| compound | symmetry | theory | result |
|---|---|---|---|
| IrS2 (iridium(IV) sulfide) | Pnma, no. 62 | r2SCAN meta-GGA | electronic permittivity 14.8; ionic permittivity 1.45; refractive index 3.84; birefringence 0.450; reflectance below the gap 0.345; electronic polarisability 9.90 Å³ per formula unit |
| orthorhombic lanthanum yttrium oxide (001)/cubic cadmium selenide (110) stack | - | r2SCAN+rVV10 with HSE06 band edges | valence offset (film less substrate) -0.84 eV; conduction offset (film less substrate) 4.13 eV |